Computed values

According to r2SCAN+rVV10, Cs5BiO4F2 [Amm2] has an average atomic basin volume of cesium from Bader analysis of 35.9 Å³, an average atomic basin volume of bismuth from Bader analysis of 19.2 Å³, an average atomic basin volume of oxygen from Bader analysis of 19.8 Å³ and an average atomic basin volume of fluorine from Bader analysis of 18.0 Å³. According to r²SCAN, orthorhombic CaMg$_2$MoN$_4$ [Pmn2$_1$] has an average atomic basin volume of calcium from Bader analysis of 12.9 Å³, an average atomic basin volume of magnesium from Bader analysis of 5.4 Å³, an average atomic basin volume of molybdenum from Bader analysis of 11.7 Å³ and an average atomic basin volume of nitrogen from Bader analysis of 19.0 Å³.